DFT results

LDA gives monoclinic Pt2NiCd (C2/m) a unit-cell volume (8 atoms) of 115.6 Å³ and a volume per atom of 14.45 Å³.

HSEsol gives KBaScMoO6 (F-43m) a unit-cell volume of 512.4 Å³ and a number of formula units Z of 4.